Calculated properties

Calculations on GaO₄V (Cmmm) (lattice fixed to that of GaTaO₄) with PET-OMat-S (machine-learned potential) yield a bulk modulus K of 100 GPa.

With r²SCAN+rVV10, we obtain for As₂CdN₂Th₂Zn (Pccm) a bulk modulus K of 84 GPa.

Calculations on GaSb₂Ti₃Zr₃ (P-62m) with DFT (r2SCAN) yield a bulk modulus K of 123 GPa.

Calculations on CuInY (P-62m) with DFT (r2SCAN) yield a bulk modulus K of 83 GPa.